cubic TaNiCuAl (F-43m, #216)
functional: DFT (r2SCAN)
real part of the dielectric function at 633 nm: 6.6
imaginary dielectric function ε_2(633 nm): 15

FeNiPdPt (I-4m2)
functional: DFT (r2SCAN)
real part of the dielectric function at 633 nm: -11
imaginary dielectric function ε_2(633 nm): 35

tetragonal Mo10Si5P (I422, #97)
functional: DFT (r2SCAN)
real part of the dielectric function at 633 nm: 1.5
imaginary dielectric function ε_2(633 nm): 23

Ca4AuIn3 (P4/mmm)
functional: DFT (r2SCAN)
real part of the dielectric function at 633 nm: -8.4
imaginary dielectric function ε_2(633 nm): 8.6

trigonal MnCoZn (P3m1, #156)
functional: DFT (r2SCAN)
real part of the dielectric function at 633 nm: -1.7
imaginary dielectric function ε_2(633 nm): 18

monoclinic Sc3CuGe3 (C2/m, #12)
functional: DFT (r2SCAN)
real part of the dielectric function at 633 nm: 7.2
imaginary dielectric function ε_2(633 nm): 18

CaMgAl3 (I-4m2)
functional: DFT (r2SCAN)
real part of the dielectric function at 633 nm: 3.1
imaginary dielectric function ε_2(633 nm): 34

CaCu2Si2 (I4/mmm)
functional: DFT (r2SCAN)
real part of the dielectric function at 633 nm: -1.6
imaginary dielectric function ε_2(633 nm): 7.5